Computed values

LaAu4In [F-43m] was studied in DFT (r2SCAN), where its volume of the conventional unit cell equals 509.8 Å³, its number of formula units Z equals 4 and its volume per atom equals 21.24 Å³.